First-principles data

Crystal & Space group & System & Functional & Remark & Result \\
\hline
rhombohedral Li$_{8}$PbSn$_{2}$ & R$\bar{3}$m, #166 & - & DFT (r2SCAN) & - & unscreened free-carrier plasma energy ħω_p 4.13 eV; smallest principal Drude plasma energy ħω_p 2.91 eV; lowest plasmon frequency 12.07 eV; solar-weighted absorptance of an optically thick sample 49 %; visible light transmittance of a 10 nm film 41 %; spectral width of the indefinite-permittivity range 0.00 eV \\
monoclinic Sc$_{2}$Au$_{2}$SnSi & Pm, #6 & - & DFT (r2SCAN) & - & distance to the convex hull 50 meV per atom; atomization energy per atom 4.58 eV atom⁻¹; calculated density 8.32 g/cm³; DFT+SOC formation energy -0.813 eV atom⁻¹ \\
SbSe2 & R-3m & - & r2SCAN+rVV10 & - & average QTAIM atomic volume of Sb 19.7 Å3; average QTAIM atomic volume of Se 30.2 Å3 \\
P-3m1 CaMg2Sb2(0001) on P21/c La2SiO5(010) & - & - & r2SCAN+rVV10 & - & work of separation 0.95 J m-2; shortest interatomic distance across the interface 1.93 Å; dipole potential step across the interface 1.04 eV \\
tetragonal Hf$_{2}$TiPd$_{2}$Al$_{5}$ & P4/mbm, #127 & - & DFT (r2SCAN) & - & lightness (L*) 79; color coordinate a* 0.00; b* value 3; CIE 1976 a,b chroma 3 \\
Ir2Si & Fm-3m & - & DFT (r2SCAN) & - & density of electronic states at ε$_{F}$ 0.78 per eV per atom \\
monoclinic K$_{6}$Br$_{5}$F & C2/m, #12 & - & r2SCAN+rVV10 & - & valence-band separation E$_{v1}$ − E$_{v2}$ 0.00 eV \\
FePdCl6 & C2/c & - & r2SCAN+U+rVV10 shifted to the HSE06 gap & - & refractive index in the long-wavelength limit 2.25; electronic contribution to the dielectric constant 5.07; 589 nm refractive index 2.47; Δn(λ → ∞) 0.165; optical birefringence at 589 nm 0.254; direct-transition absorption onset at α = 1 × 10⁴ cm⁻¹ 1.91 eV \\
rhombohedral Y$_{8}$P$_{3}$Te$_{4}$Se & R$\bar{3}$m, #166 & - & r2SCAN+rVV10 & - & reflectivity (450 nm) 26 %; reflectivity (550 nm) 25 %; reflectivity (633 nm) 25 %; reflectivity (650 nm) 26 % \\
monoclinic Ni$_{6}$Ga$_{2}$Zn & C2/m, #12 & - & DFT-PBEsol & - & atomic volume 11.3 A^3/atom \\
orthorhombic Zn$_{2}$TaN$_{3}$ & Cmc2$_{1}$, #36 & - & DFT (r2SCAN) & - & largest electro-optic tensor element r$_{ij}$ 3.39 pm/V; maximum electro-optic figure of merit n³r 54.2 pm/V; largest electro-optic n³r normalised to the permittivity along the field 4.29 pm/V \\
triclinic C$_{22}$H$_{18}$N$_{4}$O$_{4}$ & P$\bar{1}$, #2 & - & r2SCAN+rVV10 & - & elastic stiffness constant C$_{24}$ 0.3 GPa; elastic stiffness constant C$_{25}$ 0.3 GPa; elastic stiffness constant C$_{26}$ 4.9 GPa; elastic stiffness constant C$_{34}$ 2.3 GPa; elastic stiffness constant C$_{35}$ -3.7 GPa; elastic stiffness constant C$_{36}$ 4.2 GPa \\
GeVAsO6 & P312 & - & DFT-PBEsol & - & frequency of the lowest Γ-point optical mode (negative values denote imaginary frequencies) -158.4 cm^-1 \\
hexagonal CeNiAl(11$\bar{2}$0) & P$\bar{6}$2m, #189 & without spin polarization & DFT (r2SCAN) & - & surface energy 1.49 J m-2 \\
monoclinic Li$_{2}$CoCl$_{4}$ & P2/m, #10 & - & r2SCAN+U and HSE06 & - & static dielectric constant 8.4 \\
trigonal Ti$_{3}$Fe$_{3}$CN$_{5}$ & P3m1, #156 & - & DFT (r2SCAN) & doubtful: the run may have ended in a false, metastable or unconverged electronic or spin state & calculated density 6.022 g/cm³; mean nearest-neighbour distance 2.052 Å; unit cell dimension a 2.973 Å; lattice parameter c 14.17 Å; mean distance between the iron site and the 6 closest atoms 2.061 Å \\
trigonal MnAl$_{2}$VSe$_{5}$ & P3m1, #156 & - & DFT (r2SCAN) & - & calculated density 4.43 g/cm³; atomization energy per atom 4.08 eV atom⁻¹ \\
sillimanite (Al2SiO5) & Pnma & Co on Al's site, site 4a at 0 0 0 & r2SCAN with HSE06 band edges & - & full width at half maximum of the emission band at room temperature for electron capture at charge +1 0.68 eV \\
rhombohedral MnSc$_{3}$Hf$_{3}$N$_{8}$ & R$\bar{3}$m, #166 & - & DFT (r2SCAN) & - & density of electronic states at ε$_{F}$ 0.11 per eV per atom \\
rhombohedral CsBiIn$_{2}$Br$_{6}$ & R3, #146 & - & hybrid DFT (HSE06) & - & calculated band gap 2.26 eV \\
orthorhombic Nb$_{4}$Al & Fmmm, #69 & -1.5% strain applied along the [001] axis & SCAN+rVV10 & - & near-Fermi-level density of states (DOS, window half-width ≈ 0.2 eV) 0.938 states/eV per atom \\
Hf2Zn2Sn & Cmmm & - & DFT (r2SCAN) & - & calculated band gap 0.00 eV \\
Pd$_{2}$In$_{2}$O$_{7}$ pyrochlore & - & at a temperature of 300 K & DFT (r2SCAN) & - & median phonon MFP for thermal transport 180 nm; median speed of heat-carrying phonons 3.6 km/s; median lifetime of heat-carrying phonons 29 ps \\
KNa3Pa4O12 & Im-3 & - & DFT (r2SCAN) & - & electric field gradient asymmetry η at the protactinium nucleus 0.00; electric field gradient V$_{zz}$ at O -0.126 ×10²¹ V/m²; electric field gradient asymmetry η at the oxygen nucleus 0.07; abs(C$_{Q}$) for O 0.078 MHz; frequency of the uppermost O NQR line 0.023 MHz \\